First-principles data

1. ZnFeMn2 (P4/mmm): MACE-MPA-0 (machine-learned potential) unit-cell volume 50.58 Å³, number of formula units Z 1
2. RhCu5 (R32): r2SCAN meta-GGA cell volume (hexagonal axes, Z = 3) 215.3 Å³
3. Pd2PtMg3 (P4/mmm): HSE06 hybrid DFT unit cell volume (Z = 1) 94.01 Å³
4. NiTa (P4/nmm): HISS unit cell volume (Z = 2) 56.43 Å³
5. Si2CGe (Cm): DFT (PBE) unit cell volume (Z = 6) 356.9 Å³, volume per atom 14.87 Å³
6. BAlAs2 (P3m1): DFT (PBEsol) conventional cell volume 72.45 Å³, number of formula units Z 1
7. Ti (Im-3m): DFT-LDA cell volume V 31.79 Å³, number of atoms in the cell 2
8. GeGa (I-4m2): PET-OMAD-S (machine-learned potential) unit-cell volume (4 atoms) 72.48 Å³
9. LuCrB4 (Cmmm): r2SCAN meta-GGA volume of the conventional unit cell (Z = 4) 224.2 Å³, volume per atom 9.340 Å³
10. AgBa2Sb (Fm-3m): r2SCAN meta-GGA unit cell volume 581.9 Å³, number of atoms in the cell 16
11. ZnMg2Te3 (Cmc2_1): HSE06 hybrid DFT conventional cell volume 771.6 Å³, number of formula units Z 4, volume per atom 32.15 Å³
12. Ga4ScBN6 (P3m1): MACE-MPA-0 (machine-learned potential) unit cell volume (12 atoms) 134.0 Å³, volume per atom 11.17 Å³
13. HfLu3N4 (Cmmm): MS-PBEl unit cell volume 205.6 Å³, number of formula units Z 2
14. TiSi3C4 (P3m1): PET-OMat-S (machine-learned potential) cell volume V 89.57 Å³, number of formula units Z 1
15. GaIn5Zn6As6Te6 (Pm): r2SCAN+rVV10 unit-cell volume 662.6 Å³, number of formula units Z 1
16. tetragonal AuCsCl3 perovskite: r2SCAN+rVV10 volume of the unit cell 582.0 Å³, number of atoms in the cell 20, volume per atom 29.10 Å³
17. In5Pd4Fe (P4/mmm): SevenNet-l3i5 (machine-learned potential) cell volume 177.1 Å³, number of formula units Z 1, volume per atom 17.71 Å³
18. Mg2SbN (R-3m): HSE06 hybrid DFT cell volume (hexagonal axes) 198.8 Å³, number of atoms in the cell 12
19. Ti2CGe MAX phase (P6_3/mmc): PET-OMat-S (machine-learned potential) unit cell volume (Z = 2) 107.5 Å³
20. HgZnBiBr (P3m1): DFT (PBE) cell volume (4 atoms) 141.7 Å³, volume per atom 35.44 Å³
21. In2B2SbAs2P (Pmm2): PET-OMat-S (machine-learned potential) volume of the unit cell 170.9 Å³, number of atoms in the cell 8, volume per atom 21.37 Å³
22. Al4N3Sb (Cm): HSE06 hybrid DFT cell volume V 236.9 Å³, number of formula units Z 2, volume per atom 14.81 Å³
23. CrSrF6 (C2/m): r2SCAN+U volume of the conventional unit cell (Z = 2) 200.0 Å³, volume per atom 12.50 Å³
24. GaTa2C MAX phase: PET-OMat-S (machine-learned potential) unit cell volume 115.7 Å³, number of formula units Z 2, volume per atom 14.46 Å³
25. Ga4LuN5 (I4/m): PET-OMAD-S+D3(BJ) (machine-learned potential) volume of the unit cell 199.7 Å³, number of atoms in the cell 20
26. Al4As3P (P-43m): GFN1-xTB (tight binding) unit cell volume 172.4 Å³, number of formula units Z 1, volume per atom 21.55 Å³
27. CsLuTe2 (R-3m): r2SCAN meta-GGA cell volume V (hexagonal axes, Z = 3) 460.3 Å³
28. YLuTa2O8 (C2): DFT (PBEsol) conventional cell volume 286.2 Å³, number of formula units Z 2
29. VMoSe2Te2 (P3m1): r2SCAN+rVV10 unit cell volume 138.8 Å³, number of formula units Z 1, volume per atom 23.14 Å³
30. Sc2Ni2AsP (Pmn21): r2SCAN meta-GGA volume of the conventional unit cell 174.0 Å³, number of atoms in the cell 12
31. Nb2Mg2IBr7 (Cm): r2SCAN+D3(BJ) unit cell volume 640.7 Å³, number of formula units Z 2
32. SnPbSr2F8 (P4mm): PBE+D3(BJ) volume of the conventional unit cell 196.2 Å³, number of formula units Z 1, volume per atom 16.35 Å³